Simulation summary

VRh8 (I4/mmm) was studied in r²SCAN, where its heat of formation equals -0.19 eV/atom.
Within r²SCAN, LaTa7O19 (P-6c2) (no spin) is found to have a heat of formation of -3.21 eV/atom.
Within HSE06 + spin-orbit coupling, mobile holes (h⁺) in AuP (Imma) is found to have a maximum PF/τ at 300 K of 41 ×10¹⁰ W/(m K² s), a maximum PF/τ at 600 K of 81 ×10¹⁰ W/(m K² s) and a maximum PF/τ at 900 K of 110 ×10¹⁰ W/(m K² s).
Within r²SCAN, Pt₅Co₃ (P4/mmm) is found to have a per-atom electron population of the occupied Co(3d) states of 7.6, a cobalt 3d band centre (filled states only, Fermi level at zero) of -2.85 eV, a per-atom electron population of the occupied Pt(5d) states of 9.0 and a platinum 5d band centre (filled states only, Fermi level at zero) of -3.58 eV.
Within r²SCAN, Ti₅Sc (P-62m) is found to have a real part of the dielectric function at 633 nm of 0.92 and an imaginary part of the dielectric function at 633 nm of 28.
Within r2SCAN+U, VSi2O6 (C2/c) is found to have a per-atom electron population of the occupied V(3d) states of 2.9, a DOS-weighted average of E − E_VBM over occupied V 3d states of -3.80 eV, a per-atom electron population of the occupied Si(3p) states of 0.9, a DOS-weighted average of E − E_VBM over occupied Si 3p states of -5.94 eV, a per-atom electron population of the occupied O(2p) states of 5.1 and a DOS-weighted average of E − E_VBM over occupied O 2p states of -4.17 eV.
Within r²SCAN, HfNiP2 (P4/nmm) is found to have a main component Vzz of the EFG tensor at Hf of -2.53 ×10²¹ V/m², a ηQ(Hf) of 0.00, an absolute value of eQV_zz/h at the hafnium nucleus of 206 MHz, a highest nuclear quadrupole resonance frequency of hafnium of 44.2 MHz, a main component Vzz of the EFG tensor at Ni of 3.08 ×10²¹ V/m² and a ηQ(Ni) of 0.00.
Within HSE06 + spin-orbit coupling, Sr4N2S (Cmcm) is found to have an undoped a-axis Seebeck coefficient at 900 K of -349 μV K⁻¹, a b-axis Seebeck coefficient αb (undoped, T = 900 K) of -630 μV K⁻¹ and a c-axis Seebeck coefficient αc (undoped, T = 900 K) of -751 μV K⁻¹.
CrAs₂Se₆ (R3) (+1.6% isotropic strain within the (0001) plane) was studied in HSE06, where its total magnetic moment per atom equals 0.22 μB per atom.
TiTe₂ (P6₃mc) (+3% isotropic strain within the (0001) plane) was studied in r2SCAN+D3(BJ), where its mean density of states in a window of roughly ±0.2 eV centred on EF equals 0.460 states/eV per atom, its strain energy per atom equals 11.74 meV/atom and its ⟨σ∥⟩ (tension positive) equals 2.314 GPa.
Al₆Cu₃Ni (P3m1) was studied in r²SCAN, where its real part of the dielectric function at 633 nm equals 9.0 and its imaginary part of the dielectric function at 633 nm equals 24.
HfSr₂S₄ (P2₁/m) was studied in r2SCAN+rVV10, where its theoretical minimum vertical gap between the valence and conduction bands equals 2.80 eV and its theoretical Eg (with SOC) equals 2.80 eV.
Mg₃HgS₃Te (R3m) was studied in PET-MAD-S 1.6 (machine-learned potential), where its heat of formation equals -1.21 eV/atom.
Pnma PdGe(011) on Fm-3m TiN(100) was studied in r2SCAN+rVV10, where its work of separation equals 1.33 J m⁻², its minimum atom–atom distance between film and substrate equals 2.10 angstrom and its V_CPD equals 1.77 eV.
Al₂Pd₄Ba₃ (C2/m) was studied in r²SCAN, where its volume equals 25.9 Å3/atom.
cubic NaClO₃ was studied in vdW-DF3-opt2, where its heat of formation equals -0.80 eV/atom. In the lab, it shows a formation enthalpy of -365.8 kJ/mol (298 K).
Within MACE-MPA-0 (machine-learned potential), VWMoMn (P42/mmc) (-0.5% uniaxial strain along [001]) is found to have a volume of 14.3 Å3/atom.
A S-site vacancy in In₅Bi₃S₁₂ (C2/m) (4i site at (0.19, 0, 0.35), under the growth conditions most favorable for the defect) was studied in r2SCAN with HSE06 band edges (remark: further charges may be stable), where its E_form (EF at midgap) equals -0.20 eV.
Within r²SCAN, a random alloy of TiCrGeC (P63/mmc) is found to have a heat of formation of -0.45 eV/atom.
The (110) surface of antiperovskite BiSr₃N was studied in r²SCAN, where its E_vac − E_VBM equals 1.84 eV.
B2 ZrPd (Pm-3m) was studied in r²SCAN, where its λ at the reflectance dip equals 460 nm and its reflectance at the local minimum of the reflection spectrum equals 22 %.
Within r²SCAN, BiFe₂La₅ (Fmmm) is found to have a per-atom electron population of the occupied La(5d) states of 2.3, a lanthanum 5d band centre (filled states only, Fermi level at zero) of -1.53 eV, a per-atom electron population of the occupied La(4f) states of 0.2, a lanthanum 4f band centre (filled states only, Fermi level at zero) of -1.09 eV, a per-atom electron population of the occupied Fe(3d) states of 6.7 and an iron 3d band centre (filled states only, Fermi level at zero) of -2.41 eV.
the tetragonal TiAl₃(101)/tetragonal NbO₂(101) interface was studied in r2SCAN+rVV10 with HSE06 band edges (remark: this method failed a lab check: a barrier's change between two metals on one substrate), where its n-type SBH equals 0.43 eV and its p-type SBH equals 1.09 eV.
Within r²SCAN, CuCr5Se8 (F-43m) (at 600 K) is found to have a size of cubic forces relative to harmonic forces in per cent for classical thermal motion of 28, a percentage of the inverse lifetime of heat-carrying phonons due to four-phonon collisions of 11 and a percent of lattice heat conduction due to interband phonon tunneling of 10.